crystal, space group, theory, result
orthorhombic ZrPtSiGe, Pmm2, MACE-MPA-0 (machine-learned potential), conventional cell volume (Z = 2) 137.7 Å³; volume per atom 17.21 Å³
rhombohedral BaNb₃O₆, R3m, PET-OMat-S (machine-learned potential), "conventional cell volume (hexagonal axes, 30 atoms) 389.8 Å³"
tetragonal RbKCaSnO₄, I4̄, HSE06, conventional cell volume 318.2 Å³; number of formula units Z 2
orthorhombic La₂Os, Pnnm, PBE, conventional cell volume 197.8 Å³; number of formula units Z 2
tetragonal VMn₂, I4/mmm, BLYP, conventional cell volume 71.53 Å³; number of atoms in the cell 6
tetragonal KNaLiVSe₄, I4̄, r2SCAN+D3(BJ), conventional cell volume (16 atoms) 424.3 Å³
KBiF4, P4/mmm, r2SCAN, conventional cell volume (Z = 1) 98.16 Å³
monoclinic Ba₂InUS₆, P2₁/c, r2SCANh, conventional cell volume 526.4 Å³; number of formula units Z 2; volume per atom 26.32 Å³
cubic InCd₃, Pm3̄m, PBEsol, conventional cell volume (Z = 1) 86.99 Å³
Fe4Rh2Pd5, C2/m, r2SCAN, conventional cell volume 307.6 Å³; number of formula units Z 2
SiSe2, I-42d, rev-vdW-DF2, conventional cell volume (Z = 4) 306.6 Å³
monoclinic NaAg₂Fe₅S₉, P2₁, r2SCAN, conventional cell volume (Z = 2) 739.2 Å³; volume per atom 21.74 Å³